Compound  Space group  Case  Method  Remark  Result
scheelite-type LuVO4  I41/a  O vacancy, in the growth that favours it most  r2SCAN with HSE06 band edges  -  defect formation energy with E_F halfway between the VBM and CBM -0.28 eV
SrPd5(10-10)/KCuO2(010)  -  -  r2SCAN+rVV10 with HSE06 band edges  this method failed a lab check: a barrier's change between two metals on one substrate  electron barrier height 0.66 eV; hole barrier height 2.28 eV